PtSn4 (#68) / r²SCAN / energy above hull (E_hull): 43 meV/atom / atomization energy per atom: 3.96 eV/atom / density of states at the Fermi level: 0.29 per eV per atom / Sommerfeld parameter γ from the bare DOS at E_F: 3.40 mJ/(mol K²) / ρ_calc: 9.29 g cm⁻³ / spin-orbit-corrected formation energy per atom: -0.206 eV/atom
CaSc2Te4 (#10) / r2SCAN+rVV10 / vib. entropy (50 K): 39.9 J/(mol K) / vib. entropy (100 K): 109.9 J/(mol K) / vib. entropy (200 K): 211.4 J/(mol K) / vib. entropy (298 K): 277.2 J/(mol K) / vib. entropy (600 K): 396.9 J/(mol K) / vib. entropy (1000 K): 485.1 J/(mol K)
GaPtU (#189) / r²SCAN / vib. entropy (50 K): 19.2 J/(mol K) / vib. entropy (100 K): 53.1 J/(mol K) / vib. entropy (200 K): 98.7 J/(mol K) / vib. entropy (298 K): 127.5 J/(mol K) / vib. entropy (600 K): 179.1 J/(mol K) / vib. entropy (1000 K): 217.2 J/(mol K)
Cu2GaMnSe4 (#82) / r²SCAN / energy above hull (E_hull): 11 meV/atom / atomization energy per atom: 3.57 eV/atom / density of states at the Fermi level: 0.38 per eV per atom / Sommerfeld parameter γ from the bare DOS at E_F: 7.28 mJ/(mol K²) / ρ_calc: 5.34 g cm⁻³
AsNbNi (#62), (100) surface plane, 6.2 Å thick film / PBEsol+DMFT / electronic specific heat coefficient: 6.780 mJ/(mol K²)
NaBeN (Cmce) / r2SCAN, harmonic / r2SCAN first phonon gap ω_top/ω_bottom (no gap = 1): 1.02 / r2SCAN zero-point vibrational energy: 85.7 meV/atom / S_vib(298 K, r2SCAN): 48.3 J/(mol K)
FePd5 (#189) / r²SCAN / vib. entropy (50 K): 21.0 J/(mol K) / vib. entropy (100 K): 74.4 J/(mol K) / vib. entropy (200 K): 159.6 J/(mol K) / vib. entropy (298 K): 215.4 J/(mol K) / vib. entropy (600 K): 318.0 J/(mol K) / vib. entropy (1000 K): 393.6 J/(mol K)
AsCrSe3 (#62) / r2SCAN+rVV10 / vib. entropy (50 K): 21.0 J/(mol K) / vib. entropy (100 K): 61.5 J/(mol K) / vib. entropy (200 K): 128.5 J/(mol K) / vib. entropy (298 K): 174.0 J/(mol K) / vib. entropy (600 K): 258.5 J/(mol K) / vib. entropy (1000 K): 321.5 J/(mol K)
MgRhCo2C (P4/mmm), +0.75% biaxial strain in the (001) plane / PBEsol+DMFT / electronic specific heat coefficient: 22.170 mJ/(mol K²)
Ir3La6O (#36) / r²SCAN / energy above hull (E_hull): 19 meV/atom / atomization energy per atom: 5.97 eV/atom / density of states at the Fermi level: 0.67 per eV per atom / Sommerfeld parameter γ from the bare DOS at E_F: 15.8 mJ/(mol K²) / ρ_calc: 8.37 g cm⁻³ / spin-orbit-corrected formation energy per atom: -1.171 eV/atom
O8PbSi3 (#10) / PET-OMAD-S (machine-learned potential) / lowest optical phonon frequency at Γ (imaginary shown as negative): 141.4 cm⁻¹ / direction-averaged CLTE at 300 K: 4.404 ppm/K / overall Grueneisen parameter (T = 300 K): 1.018 / C_p at 300 K: 196.8 J/(mol K) / entropy at 298.15 K: 159.4 J/(mol K)
Fe2Ni9Sn (#123) / r²SCAN / energy above hull (E_hull): 18 meV/atom / atomization energy per atom: 4.65 eV/atom / density of states at the Fermi level: 0.54 per eV per atom / Sommerfeld parameter γ from the bare DOS at E_F: 15.2 mJ/(mol K²) / ρ_calc: 9.17 g cm⁻³ / spin-orbit-corrected formation energy per atom: -0.113 eV/atom
RuZn3 (I4/mmm) / r²SCAN / C_V,m at 50 K: 26.0 J/(mol K) / C_V,m at 100 K: 64.8 J/(mol K) / C_V,m at 200 K: 88.8 J/(mol K) / C_V,m at 298 K: 94.4 J/(mol K) / C_V,m at 600 K: 98.4 J/(mol K) / C_V,m at 1000 K: 99.2 J/(mol K)
CaZn2Ti2O7 (Imm2) / r²SCAN / vib. entropy (50 K): 14 J/(mol K) / vib. entropy (100 K): 56 J/(mol K) / vib. entropy (200 K): 151 J/(mol K) / vib. entropy (298 K): 234 J/(mol K) / vib. entropy (600 K): 414 J/(mol K) / vib. entropy (1000 K): 560 J/(mol K)
As2Ba6NSe (#14) / r2SCAN+rVV10 / energy above hull (E_hull): 73 meV/atom / atomization energy per atom: 3.98 eV/atom / density of states at the Fermi level: 0.26 per eV per atom / Sommerfeld parameter γ from the bare DOS at E_F: 6.1 mJ/(mol K²) / ρ_calc: 5.05 g cm⁻³
SrPtSn4 (Cmcm) / r²SCAN / energy above hull (E_hull): 73 meV/atom / atomization energy per atom: 3.89 eV/atom / density of states at the Fermi level: 0.43 per eV per atom / Sommerfeld parameter γ from the bare DOS at E_F: 6.00 mJ/(mol K²) / ρ_calc: 8.10 g cm⁻³ / spin-orbit-corrected formation energy per atom: -0.456 eV/atom